DFT results

With DFT-PBEsol, we obtain for PdSn₂ (space group Fm3̄m) a cell volume V of 267.7 Å³, a number of atoms in the cell of 12 and a volume per atom of 22.30 Å³.
With DFT-PBE, we obtain for LiAg7 (space group Fm-3m) a cell volume V (32 atoms) of 559.8 Å³ and a volume per atom of 17.49 Å³.
With SevenNet-l3i5 (machine-learned potential), we obtain for Al₅P₂As₃ (space group R3m) a unit-cell volume (hexagonal axes) of 670.0 Å³, a number of formula units Z of 3 and a volume per atom of 22.33 Å³.
Calculations on MgGa₂ (space group P6₃/mmc) with DFT-r2SCAN yield a volume of the unit cell of 110.1 Å³ and a number of atoms in the cell of 6.
With DFT-r2SCAN, we obtain for Ba₂ScAlPo₅ (space group Cmc2₁) a cell volume (Z = 4) of 1357 Å³ and a volume per atom of 37.69 Å³.
Calculations on Ta₃Nb₄VC₂N₆ (space group Cm) with DFT-PBEsol yield a unit cell volume of 336.8 Å³, a number of formula units Z of 2 and a volume per atom of 10.53 Å³.
Calculations on GaAl₂N₃ (space group Cc) with DFT-r2SCAN yield a volume of the unit cell of 257.7 Å³ and a number of atoms in the cell of 24.
Calculations on PdPt4Zn (space group P-1) with DFT-r2SCAN yield a cell volume V (12 atoms) of 179.2 Å³.
With DFT-PBEsol, we obtain for LaRhPdSi2 (space group I-4m2) a unit cell volume of 173.5 Å³, a number of formula units Z of 2 and a volume per atom of 17.35 Å³.
Calculations on HgTe (space group C2/c) with DFT-r2SCAN yield a conventional cell volume (Z = 16) of 1071 Å³.
With SevenNet-0 (machine-learned potential), we obtain for Co4Cu5 (space group I4/mmm) a unit cell volume of 204.0 Å³ and a number of atoms in the cell of 18.
With DFT-r2SCAN, we obtain for Hf₂Ni₂Cu (space group P4/mbm) a volume of the conventional unit cell of 152.5 Å³ and a number of formula units Z of 2.
With DFT-PBE, we obtain for Mo₆Fe₁₁C₅ (space group C2/m) a unit cell volume (Z = 2) of 466.8 Å³.
Calculations on SnBr4 (space group P21/c) with r2SCAN+rVV10 yield a volume of the unit cell (Z = 4) of 709.2 Å³.
Calculations on PrIrIn₅ (space group P4/mmm) with DFT-r2SCAN yield a unit-cell volume (7 atoms) of 166.3 Å³.
Calculations on Cs₂Tl₂Br₃F₃ (space group R3m) with DFT (LDA) yield a cell volume (hexagonal axes, Z = 3) of 809.6 Å³ and a volume per atom of 26.99 Å³.
Calculations on Fr₃LaF₆ (space group I4/m) with BEEF-vdW yield a unit-cell volume (Z = 2) of 574.5 Å³.
Calculations on Hf4RuAl (space group I422) with DFT-r2SCAN yield a unit cell volume of 234.8 Å³ and a number of formula units Z of 2.
Calculations on CsAuAsSe₃ (space group C2/m) with r2SCAN+rVV10 yield a cell volume of 736.1 Å³, a number of atoms in the cell of 24 and a volume per atom of 30.67 Å³.
With PBEsol+D3(BJ), we obtain for Au2MgSiO4 (space group C2/m) a volume of the conventional unit cell (16 atoms) of 177.4 Å³.
With DFT-r2SCAN, we obtain for Cd2Sn2STe3 (space group P4/mmm) a unit-cell volume of 226.1 Å³ and a number of formula units Z of 1.
With DFT-PBEsol, we obtain for CaAgCuSi₂ (space group F222) a volume of the unit cell of 343.5 Å³ and a number of atoms in the cell of 20.
With DFT-HSE06, we obtain for Mg₂LaZn₂ (space group Fmmm) a unit cell volume (20 atoms) of 469.1 Å³ and a volume per atom of 23.45 Å³.
Calculations on In₂GaAsSb₂ (space group Pmn2₁) with DFT-PBEsol yield a conventional cell volume (Z = 2) of 364.4 Å³.